Computed values

| Compound | Symmetry | Case | Functional | Remark | Result |
|---|---|---|---|---|---|
| hexagonal CuLa₃SiS₇ | P6₃, No. 173 | antisite Cu on the La sublattice (CuLa) | r²SCAN with HSE06 band edges | - | emission width at 300 K (electron capture at charge -1) 0.30 eV |
| rhombohedral Lu₄Ba₃O₉ | R3, No. 146 | O vacancy (VO), at (0.0, 0.54, 0.58) on the 9b Wyckoff position | DD-RSH-CAM | further charges may be stable | emission width at 300 K (hole capture at charge +1) 0.63 eV |
| SrThBr6 | Pmma | Sr on Th's site | r²SCAN+rVV10 with HSE06 band edges | further charges may be stable | emission width at 300 K (electron capture at charge -1) 0.61 eV |
| cubic AlLi₃N₂ | Ia3̄, No. 206 | C at the N position (CN), Wyckoff position 24d at (0.22, 0, 0.25) | r²SCAN with HSE06 band edges | - | emission width at 300 K (hole capture at charge -1) 0.54 eV |
| chalcopyrite BeSiN2 | I-42d | C on N's site | r²SCAN with HSE06 band edges | - | emission width at 300 K (electron capture at charge 0) 0.68 eV |
| monoclinic AuAsO₄ | C2/c, No. 15 | Si at the As position (SiAs) | r²SCAN with HSE06 band edges | - | emission width at 300 K (electron capture at charge 0) 0.33 eV |
| monoclinic TiHfO₄ | P2/c, No. 13 | F at the O position (FO), at (x, y, z) = (0.24, 0.08, 0.59), Wyckoff 4g | r²SCAN with HSE06 band edges | further charges may be stable | emission width at 300 K (hole capture at charge 0) 0.62 eV |
| monoclinic CuBiO₂ | P2₁/m, No. 11 | Ni at the Cu position (NiCu) | r²SCAN+rVV10 with HSE06 band edges | - | emission width at 300 K (hole capture at charge 0) 0.38 eV |
| α-Li₂O | - | Cu at the Li position (CuLi) | r²SCAN with HSE06 band edges | - | emission width at 300 K (electron capture at charge +1) 0.73 eV |
| monoclinic Hf₃Sr₂O₈ | C2/m, No. 12 | Li at the Sr position (LiSr) | r²SCAN with HSE06 band edges | - | emission width at 300 K (electron capture at charge 0) 0.70 eV |
| Dy2O3 | Ia-3 | B on Dy's site, site 8a at 0 0 0 | HSE06 | - | emission width at 300 K (electron capture at charge +1) 0.67 eV |
| rutile TiO₂ | - | Pt at the Ti position (PtTi) | HSE06 | - | emission width at 300 K (electron capture at charge +1) 0.61 eV |
| orthorhombic Zn₃MgO₄ | Pmn2₁, No. 31 | O vacancy (VO), 2a position with (x, y, z) = (0, 0.17, 0.62) | r²SCAN with HSE06 band edges | further charges may be stable | emission width at 300 K (hole capture at charge 0) 0.56 eV |
| alpha-GaPO₄ | - | Ga self-interstitial (Gaᵢ) | r²SCAN with HSE06 band edges | further charges may be stable | emission width at 300 K (electron capture at charge +3) 0.77 eV |
| oldhamite (CaS) | - | S self-interstitial (Sᵢ) | r²SCAN with HSE06 band edges | - | emission width at 300 K (electron capture at charge +1) 0.40 eV |